Simulation summary

Formula  Symmetry  Case  Functional  Remark  Result
MgZn2-type Ru2Y  -  -  r²SCAN  -  maximum phonon frequency ω_max at the Gamma point (no NAC) 251 cm^-1; lowest optical phonon frequency -5 cm^-1
rhombohedral O6PtSr3Zn  #167  holes  r2SCAN with spin–orbit coupling  -  (PF/τ)_max (300 K) 13 ×10¹⁰ W/(m K² s); (PF/τ)_max (600 K) 12 ×10¹⁰ W/(m K² s); (PF/τ)_max (900 K) 9.8 ×10¹⁰ W/(m K² s)
tetragonal Rh9Ta2Zn  #123  -  r²SCAN  -  average Bader charge of Ta 1.62 e; average Bader charge of Rh -0.41 e; average Bader charge of Zn 0.49 e
triclinic Au2BaS3SeSn  #1  -  r²SCAN  -  powder d_eff 13.0 pm/V; max. d_SHG (all polarizations parallel) 24.3 pm/V; Miller coefficient 0.075 pm/V
orthorhombic CoMo2Nb3  #65  -  r²SCAN  -  ρ_calc 9.120 g/cm3; mean nearest-neighbor separation 2.735 angstrom; cell length a 4.516 angstrom; b 13.55 angstrom; length of lattice vector c 6.303 angstrom; average Co-site bond length (8 nearest neighbors) 2.743 angstrom
Ag2AlO(BO3)  P21  -  r²SCAN  -  V/N 13 Å3/atom
tetragonal Ge2Ni2Sc  #139  -  optB88-vdW  -  mean density of states in a window of roughly ±0.2 eV centred on E_F 0.810 states/eV per atom
tetragonal Hf2NNbTi  #123  -  r²SCAN  -  number of electrons in occupied 2p states per N atom 4.1; band center ε_2p − E_F of occupied N states -5.09 eV
monoclinic Ag3Cl6I2Pu  #12  -  r2SCAN+U  -  average Bader volume per Ag atom 20.0 Å3; average Bader volume per Pu atom 18.2 Å3; average Bader volume per I atom 42.3 Å3; average Bader volume per Cl atom 30.4 Å3
low quartz (silica)  -  complex of a missing oxygen atom and magnesium incorporated on the silicon sublattice  HSE06  the host may rearrange around Mg_Si–v_O(+2); a lower state of Mg_Si–v_O(+2) may be missing; Mg_Si–v_O(+2) may not be converged; shallow levels aren't counted  highest stable charge state q_max 2 e
ZrTaSi  P4/nmm  -  LDA  -  mean density of states in a window of roughly ±0.2 eV centred on E_F 0.450 states/eV per atom
monoclinic Ge5Nb2SiV  #5  -  PET-MAD-S 1.6 (machine-learned potential)  -  lowest zone-center optical phonon frequency (negative if imaginary) 122.0 cm^-1
monoclinic Au2Bi4Pd  #12  -  r2SCAN+rVV10  -  Drude plasma frequency 6.20 eV; v_F,rms 8.82 ×10⁵ m/s; ρλ 12.2 ×10⁻¹⁶ Ω m²; minimum unscreened plasma frequency 4.86 eV; maximum Drude plasma frequency 7.03 eV; ρλ along the most favorable axis 9.82 ×10⁻¹⁶ Ω m²
monoclinic At3Ba6PS2  #12  -  r2SCAN+rVV10  -  Ba 5d projected DOS at the Fermi level (states/eV per Ba atom) 0.83; P 3p projected DOS at the Fermi level (states/eV per P atom) 0.038; S 3p projected DOS at the Fermi level (states/eV per S atom) 0.022; At 6p projected DOS at the Fermi level (states/eV per At atom) 0.034
monoclinic ClO3PuRb  #11  -  r2SCAN shifted to the HSE06 gap  -  principal refractive index at 589 nm (axis inclined 28° to c) 1.95; RI at 589 nm (vibration direction 43° from a) 1.98; refractive index at 589 nm for light polarized at 5° to b 2.12
tetragonal CeCs2I2Se2  #139  -  r2SCAN+rVV10  -  hole effective mass in the ab plane 0.38 m0